DFT results

r²SCAN predicts that SrIrF6·2H2O in P21/c has an Ir local moment of 0.51 μ_B.
r2SCAN+U predicts that Ag$_7$NiF$_{12}$ in R$\bar{3}$ has a Ni local moment of 1.75 μ_B.